First-principles data

[r²SCAN] Cu2HgSnS4 (Pmn21): average Bader volume of Cu = 14.1 Å^3, average Bader volume of Hg = 24.2 Å^3, average Bader volume of Sn = 19.0 Å^3, average Bader volume of S = 24.8 Å^3
[r²SCAN] SrZrO3 (Pnma), (010) surface, outermost layer SrO, subsurface O, from the bulk band edges: surface EA = 0.08 eV